DFT results

cubic Li1 O2 Ti1 (space group Fd-3m, no. 227) by r2SCAN meta-GGA → unit cell volume 580.5 Å³, number of atoms in the cell 64
CaC2-III (space group C2/m) by HSE06 hybrid DFT → unit cell volume 194.7 Å³, number of formula units Z 4